DFT results

We ran the study of adsorption in HSE06 (starting from r²SCAN+rVV10's structures) on the (110) surface of InAl2As3 [Cmc21] and found that its HSE06 adsorption energy of O is 0.37 eV, its HSE06 adsorption energy of S is 0.03 eV and its ΔΔE_ads(O − S) from HSE06 hybrid DFT is 0.35 eV.